Q: What does r²SCAN+U give for BaLa7Mn8O24 (Pm-3m)?
A: The mean atoms-in-molecules (AIM) charge on Ba is 1.56 e, the mean atoms-in-molecules (AIM) charge on La is 2.18 e, the mean atoms-in-molecules (AIM) charge on Mn is 1.83 e and the mean atoms-in-molecules (AIM) charge on O is -1.31 e.

Q: What does r²SCAN+U give for Ba5Co4MnO14 (P21)?
A: The mean atoms-in-molecules (AIM) charge on Ba is 1.61 e, the mean atoms-in-molecules (AIM) charge on Co is 1.57 e, the mean atoms-in-molecules (AIM) charge on Mn is 1.96 e and the mean atoms-in-molecules (AIM) charge on O is -1.16 e.

Q: What does r²SCAN+rVV10 give for CuMo6Te6 (C2/m)?
A: The mean atoms-in-molecules (AIM) charge on Cu is 0.28 e, the mean atoms-in-molecules (AIM) charge on Mo is 0.47 e and the mean atoms-in-molecules (AIM) charge on Te is -0.51 e.

Q: What does r²SCAN+rVV10 give for K3 Pu1 Sb2 Se6 (C2/m)?
A: The mean atoms-in-molecules (AIM) charge on K is 0.79 e, the mean atoms-in-molecules (AIM) charge on Pu is 1.73 e, the mean atoms-in-molecules (AIM) charge on Sb is 1.08 e and the mean atoms-in-molecules (AIM) charge on Se is -1.04 e.

Q: What does r²SCAN+U give for Ce1 Cl6 K2 Rb1 (P2_1/c)?
A: The mean atoms-in-molecules (AIM) charge on Rb is 0.87 e, the mean atoms-in-molecules (AIM) charge on K is 0.88 e, the mean atoms-in-molecules (AIM) charge on Ce is 2.10 e and the mean atoms-in-molecules (AIM) charge on Cl is -0.79 e.

Task: estimate the r2SCAN result for KLiSe (P4/nmm).
Answer: mean atoms-in-molecules (AIM) charge on K 0.78 e, mean atoms-in-molecules (AIM) charge on Li 0.88 e and mean atoms-in-molecules (AIM) charge on Se -1.65 e

Task: estimate the r2SCAN result for Ba2NdNbO6 (Fm-3m).
Answer: mean atoms-in-molecules (AIM) charge on Ba 1.60 e, mean atoms-in-molecules (AIM) charge on Nd 2.16 e, mean atoms-in-molecules (AIM) charge on Nb 2.88 e and mean atoms-in-molecules (AIM) charge on O -1.37 e

Task: estimate the r²SCAN+rVV10 result for C13H12Cl2N4OS (P-1).
Answer: mean atoms-in-molecules (AIM) charge on C 0.26 e, mean atoms-in-molecules (AIM) charge on H 0.11 e, mean atoms-in-molecules (AIM) charge on O -1.19 e, mean atoms-in-molecules (AIM) charge on N -0.81 e, mean atoms-in-molecules (AIM) charge on S 0.23 e and mean atoms-in-molecules (AIM) charge on Cl -0.22 e

Task: estimate the r²SCAN+rVV10 result for Ca2 P1 Rh1 (R3m).
Answer: mean atoms-in-molecules (AIM) charge on Ca 1.02 e, mean atoms-in-molecules (AIM) charge on Rh -1.05 e and mean atoms-in-molecules (AIM) charge on P -0.98 e

Task: estimate the r2SCAN result for Al3 Cu2 Fe1 Sc1 Zr2 (Amm2).
Answer: mean atoms-in-molecules (AIM) charge on Sc 1.53 e, mean atoms-in-molecules (AIM) charge on Zr 1.39 e, mean atoms-in-molecules (AIM) charge on Fe -2.66 e, mean atoms-in-molecules (AIM) charge on Cu -2.08 e and mean atoms-in-molecules (AIM) charge on Al 0.83 e

Q: What does r²SCAN+rVV10 give for 2H-PbI2 (P-3m1)?
A: The mean atoms-in-molecules (AIM) charge on Pb is 1.00 e and the mean atoms-in-molecules (AIM) charge on I is -0.50 e.

Q: What does r2SCAN give for In3 Sc6 Zr1 (P2_1/m)?
A: The mean atoms-in-molecules (AIM) charge on Sc is 1.12 e, the mean atoms-in-molecules (AIM) charge on Zr is -1.23 e and the mean atoms-in-molecules (AIM) charge on In is -1.82 e.

Q: What does r2SCAN give for Ni1 Rh5 Zn4 (P4/mmm)?
A: The mean atoms-in-molecules (AIM) charge on Ni is 0.31 e, the mean atoms-in-molecules (AIM) charge on Rh is -0.43 e and the mean atoms-in-molecules (AIM) charge on Zn is 0.46 e.

Q: What does r2SCAN give for skutterudite Co2Ge3S3?
A: The mean atoms-in-molecules (AIM) charge on Co is 0.18 e, the mean atoms-in-molecules (AIM) charge on Ge is 0.62 e and the mean atoms-in-molecules (AIM) charge on S is -0.74 e.

Q: What does r²SCAN+rVV10 give for C9H12N2O5 (P2_1)?
A: The mean atoms-in-molecules (AIM) charge on C is 0.68 e, the mean atoms-in-molecules (AIM) charge on H is 0.22 e, the mean atoms-in-molecules (AIM) charge on O is -1.22 e and the mean atoms-in-molecules (AIM) charge on N is -1.34 e.

Task: estimate the r2SCAN result for Be2 Ho2 O7 Si1 (P-42_1m).
Answer: mean atoms-in-molecules (AIM) charge on Ho 2.24 e, mean atoms-in-molecules (AIM) charge on Be 1.75 e, mean atoms-in-molecules (AIM) charge on Si 3.32 e and mean atoms-in-molecules (AIM) charge on O -1.62 e

Task: estimate the r²SCAN+rVV10 result for Ac2 Ba2 S5 (Cmce).
Answer: mean atoms-in-molecules (AIM) charge on Ba 1.47 e, mean atoms-in-molecules (AIM) charge on Ac 2.04 e and mean atoms-in-molecules (AIM) charge on S -1.40 e

Q: What does r²SCAN+U give for Ba2 Co4 O11 Tb2 (P2)?
A: The mean atoms-in-molecules (AIM) charge on Ba is 1.57 e, the mean atoms-in-molecules (AIM) charge on Tb is 2.23 e, the mean atoms-in-molecules (AIM) charge on Co is 1.53 e and the mean atoms-in-molecules (AIM) charge on O is -1.25 e.

Task: estimate the r2SCAN result for F6 Mg1 Na2 Zn1 (P2_1/c).
Answer: mean atoms-in-molecules (AIM) charge on Na 0.91 e, mean atoms-in-molecules (AIM) charge on Mg 1.79 e, mean atoms-in-molecules (AIM) charge on Zn 1.51 e and mean atoms-in-molecules (AIM) charge on F -0.85 e

Q: What does r²SCAN+rVV10 give for In5 Na1 Se8 (P-42m)?
A: The mean atoms-in-molecules (AIM) charge on Na is 0.84 e, the mean atoms-in-molecules (AIM) charge on In is 1.12 e and the mean atoms-in-molecules (AIM) charge on Se is -0.81 e.

Q: What does r2SCAN give for Au1 Ru1 Sc2 (P4/mmm)?
A: The mean atoms-in-molecules (AIM) charge on Sc is 1.58 e, the mean atoms-in-molecules (AIM) charge on Ru is -1.49 e and the mean atoms-in-molecules (AIM) charge on Au is -1.67 e.

Q: What does r2SCAN give for Ca1 F6 Ru1 (P312)?
A: The mean atoms-in-molecules (AIM) charge on Ca is 1.72 e, the mean atoms-in-molecules (AIM) charge on Ru is 2.25 e and the mean atoms-in-molecules (AIM) charge on F is -0.66 e.

Task: estimate the r²SCAN+rVV10 result for CsYSe4 (P4/nbm).
Answer: mean atoms-in-molecules (AIM) charge on Cs 0.79 e, mean atoms-in-molecules (AIM) charge on Y 1.93 e and mean atoms-in-molecules (AIM) charge on Se -0.68 e

Q: What does r²SCAN+rVV10 give for As1 Cu1 Se2 (Pnma)?
A: The mean atoms-in-molecules (AIM) charge on Cu is 0.43 e, the mean atoms-in-molecules (AIM) charge on As is 0.55 e and the mean atoms-in-molecules (AIM) charge on Se is -0.49 e.

Task: estimate the r2SCAN result for Eu2Mn5Al12 (R-3m).
Answer: mean atoms-in-molecules (AIM) charge on Eu 1.18 e, mean atoms-in-molecules (AIM) charge on Mn -0.78 e and mean atoms-in-molecules (AIM) charge on Al 0.13 e

Q: What does r²SCAN+rVV10 give for Rb2 S6 U1 Y2 (C2/m)?
A: The mean atoms-in-molecules (AIM) charge on Rb is 0.82 e, the mean atoms-in-molecules (AIM) charge on Y is 2.03 e, the mean atoms-in-molecules (AIM) charge on U is 2.14 e and the mean atoms-in-molecules (AIM) charge on S is -1.31 e.

Task: estimate the r2SCAN result for B1 Ga2 Hf6 (P-62m).
Answer: mean atoms-in-molecules (AIM) charge on Hf 0.90 e, mean atoms-in-molecules (AIM) charge on Ga -1.63 e and mean atoms-in-molecules (AIM) charge on B -2.12 e

Task: estimate the r²SCAN+rVV10 result for Ag5 Ba2 La1 Se6 (C2/m).
Answer: mean atoms-in-molecules (AIM) charge on Ag 0.24 e, mean atoms-in-molecules (AIM) charge on Ba 1.46 e, mean atoms-in-molecules (AIM) charge on La 1.82 e and mean atoms-in-molecules (AIM) charge on Se -0.99 e

Q: What does r2SCAN give for Zr2Mn3Si (P63/mmc)?
A: The mean atoms-in-molecules (AIM) charge on Zr is 1.21 e, the mean atoms-in-molecules (AIM) charge on Mn is -0.38 e and the mean atoms-in-molecules (AIM) charge on Si is -1.28 e.

Q: What does r2SCAN give for Pt3CuZn6 (P21/m)?
A: The mean atoms-in-molecules (AIM) charge on Pt is -0.86 e, the mean atoms-in-molecules (AIM) charge on Cu is -0.03 e and the mean atoms-in-molecules (AIM) charge on Zn is 0.44 e.

Q: What does r2SCAN give for Ge4 Rh4 Zr3 (Immm)?
A: The mean atoms-in-molecules (AIM) charge on Zr is 1.65 e, the mean atoms-in-molecules (AIM) charge on Rh is -0.81 e and the mean atoms-in-molecules (AIM) charge on Ge is -0.43 e.

Task: estimate the r2SCAN result for Mg1 Na2 O8 P2 Sr1 (C2/c).
Answer: mean atoms-in-molecules (AIM) charge on Na 0.89 e, mean atoms-in-molecules (AIM) charge on Sr 1.68 e, mean atoms-in-molecules (AIM) charge on Mg 1.79 e, mean atoms-in-molecules (AIM) charge on P 3.87 e and mean atoms-in-molecules (AIM) charge on O -1.63 e